With HSE06+SOC, we obtain for monoclinic SrCuSbOSe₂ (P2₁/m) a ni(900 K) of 5e+15 per cm³.

With r2SCAN+SOC, we obtain for monoclinic GeS (P2₁/m) (remark: The undoped crystal's own electrons and holes change the coefficient by 10 μV/K or more up to 10¹⁹ per cm³ at 600 K and up to 10¹⁹ at 900 K, and the second set's often at heavier doping and lower temperature too. Those values hang on the gap, and on giving electrons and holes the same relaxation time. r2SCAN usually makes a gap too narrow. HSE06 gives these bands a gap of 0.47 eV) a ni(300 K) of 5.5e+16 per cm³, a ni(600 K) of 1.6e+18 per cm³ and a ni(900 K) of 7e+18 per cm³.

With HSE06+SOC, we obtain for tetragonal HfTi₂Ni₄Sb₄ (I4̄2m) a ni(600 K) of 4.4e+16 per cm³ and a ni(900 K) of 1.6e+18 per cm³.

Calculations on cubic Laves phase CuBe₂ with r2SCAN+SOC (remark: The undoped crystal's own electrons and holes change the coefficient by 10 μV/K or more up to 10²¹ per cm³ at 300 K, up to 10²¹ at 600 K and up to 10²¹ at 900 K, and the second set's often at heavier doping and lower temperature too. Those values, of which some even have their sign reversed, hang on the overlap, and on giving electrons and holes the same relaxation time. r2SCAN can close a real gap) yield a ni(300 K) of 5e+21 per cm³, a ni(600 K) of 5e+21 per cm³ and a ni(900 K) of 5.1e+21 per cm³.

With r2SCAN+SOC, we obtain for hexagonal Ti₂TlC (P6₃/mmc) (remark: The undoped crystal's own electrons and holes change the coefficient by 10 μV/K or more up to 10²¹ per cm³ at 300 K, up to 10²¹ at 600 K and up to 10²¹ at 900 K, and the second set's often at heavier doping and lower temperature too. Those values hang on the overlap, and on giving electrons and holes the same relaxation time. r2SCAN can close a real gap. HSE06 gives these bands no gap) a ni(300 K) of 9.2e+21 per cm³, a ni(600 K) of 9.2e+21 per cm³ and a ni(900 K) of 9.1e+21 per cm³.

Calculations on hexagonal LuPdAs (P6̄2m) with HSE06+SOC yield a ni(300 K) of 1.5e+20 per cm³, a ni(600 K) of 2.1e+20 per cm³ and a ni(900 K) of 3e+20 per cm³.

Calculations on Cu4TiS4 (I-42m) with r2SCAN+SOC yield a ni(900 K) of 5.2e+16 per cm³.

Calculations on rhombohedral NaInSe₂ (R3̄m) with r2SCAN+SOC yield a ni(900 K) of 2.8e+16 per cm³.

With r2SCAN+SOC, we obtain for cubic LiMgAs (F4̄3m) a ni(900 K) of 2.7e+15 per cm³.

With r2SCAN+SOC, we obtain for orthorhombic MoGe₂ (remark: The undoped crystal's own electrons and holes change the coefficient by 10 μV/K or more up to 10²¹ per cm³ at 300 K, up to 10²¹ at 600 K and up to 10²¹ at 900 K, and the second set's often at heavier doping and lower temperature too. Those values, of which some even have their sign reversed, hang on the overlap, and on giving electrons and holes the same relaxation time) a ni(300 K) of 2.8e+20 per cm³, a ni(600 K) of 3.4e+20 per cm³ and a ni(900 K) of 4.3e+20 per cm³.

Calculations on monoclinic AgRh(SO₄)₂ (C2/m) with r2SCAN+SOC yield a ni(900 K) of 5.5e+16 per cm³.

Calculations on hexagonal TmCuSn (P6₃/mmc) with HSE06 yield a ni(300 K) of 1.6e+21 per cm³, a ni(600 K) of 1.6e+21 per cm³ and a ni(900 K) of 1.6e+21 per cm³.

Calculations on monoclinic In₃SbS₆ (P2₁/m) with r2SCAN+SOC yield a ni(900 K) of 4.2e+15 per cm³.

Calculations on tetragonal Ga₂AlSb₃ (I4̄m2) with r2SCAN+SOC (remark: The undoped crystal's own electrons and holes change the coefficient by 10 μV/K or more up to 10¹⁹ per cm³ at 900 K, and the second set's often at heavier doping and lower temperature too. Those values hang on the gap, and on giving electrons and holes the same relaxation time. r2SCAN usually makes a gap too narrow. HSE06 gives these bands a gap of 0.96 eV) yield a ni(600 K) of 3.2e+16 per cm³ and a ni(900 K) of 6.6e+17 per cm³.

Calculations on trigonal SrAg₂Se₂ (P3̄m1) with r2SCAN+SOC (remark: The undoped crystal's own electrons and holes change the coefficient by 10 μV/K or more up to 10¹⁸ per cm³ at 900 K, and the second set's often at heavier doping and lower temperature too. Those values hang on the gap, and on giving electrons and holes the same relaxation time. r2SCAN usually makes a gap too narrow. HSE06 gives these bands a gap of 1.39 eV) yield a ni(600 K) of 2e+15 per cm³ and a ni(900 K) of 9.2e+16 per cm³.

Calculations on monoclinic SrSn₃Se₄ (Pm) with HSE06+SOC yield a ni(600 K) of 7.8e+15 per cm³ and a ni(900 K) of 2.6e+17 per cm³.

With r2SCAN+SOC, we obtain for ReO3-type WO₃ (remark: The undoped crystal's own electrons and holes change the coefficient by 10 μV/K or more up to 10¹⁸ per cm³ at 600 K and up to 10²⁰ at 900 K, and the second set's often at heavier doping and lower temperature too. Those values, of which some even have their sign reversed, hang on the gap, and on giving electrons and holes the same relaxation time. r2SCAN usually makes a gap too narrow. HSE06 gives these bands a gap of 1.51 eV) a ni(600 K) of 1.7e+17 per cm³ and a ni(900 K) of 3.8e+18 per cm³.

With r2SCAN+SOC, we obtain for ZrS3 (Cmcm) (remark: The undoped crystal's own electrons and holes change the coefficient by 10 μV/K or more up to 10¹⁸ per cm³ at 900 K, and the second set's often at heavier doping and lower temperature too. Those values hang on the gap, and on giving electrons and holes the same relaxation time. r2SCAN usually makes a gap too narrow. HSE06 gives these bands a gap of 1.82 eV) a ni(900 K) of 8.6e+16 per cm³.

With r2SCAN+SOC, we obtain for Ag6SeSF2 (P1) (remark: The undoped crystal's own electrons and holes change the coefficient by 10 μV/K or more up to 10¹⁸ per cm³ at 600 K and up to 10¹⁹ at 900 K, and the second set's often at heavier doping and lower temperature too. Those values, of which some even have their sign reversed, hang on the gap, and on giving electrons and holes the same relaxation time. r2SCAN usually makes a gap too narrow. HSE06 gives these bands a gap of 1.28 eV) a ni(600 K) of 6.1e+16 per cm³ and a ni(900 K) of 1.3e+18 per cm³.

With r2SCAN+SOC, we obtain for orthorhombic SnTe (Pnma) (remark: The undoped crystal's own electrons and holes change the coefficient by 10 μV/K or more up to 10¹⁸ per cm³ at 300 K, up to 10¹⁹ at 600 K and up to 10²⁰ at 900 K, and the second set's often at heavier doping and lower temperature too. Those values, of which some even have their sign reversed, hang on the gap, and on giving electrons and holes the same relaxation time. r2SCAN usually makes a gap too narrow. HSE06 gives these bands a gap of 0.37 eV) a ni(300 K) of 1.5e+17 per cm³, a ni(600 K) of 3.4e+18 per cm³ and a ni(900 K) of 1.3e+19 per cm³.

Calculations on Y2MgTe4 (C2/m) with r2SCAN+SOC (remark: The undoped crystal's own electrons and holes change the coefficient by 10 μV/K or more up to 10¹⁸ per cm³ at 900 K, and the second set's often at heavier doping and lower temperature too. Those values hang on the gap, and on giving electrons and holes the same relaxation time. r2SCAN usually makes a gap too narrow. HSE06 gives these bands a gap of 1.25 eV) yield a ni(600 K) of 4.7e+15 per cm³ and a ni(900 K) of 2.6e+17 per cm³.

Calculations on tetragonal PrBi₂O₄Cl (P4/mmm) with r2SCAN+SOC yield a ni(900 K) of 6.8e+15 per cm³.